DFT results

Formula	Functional	Mass per unit volume [g/cm^3]	Number density (ρN) [atoms/nm³]	Average cation coordination number
silicon aluminum scandium yttrium oxynitride glass (Al/(Si+Al+Sc+Y) = 0.23, Sc/(Si+Al+Sc+Y) = 0.23, Y/(Si+Al+Sc+Y) = 0.19, N/(N+O) = 0.07)	a learned potential	3.437	78.607	5.007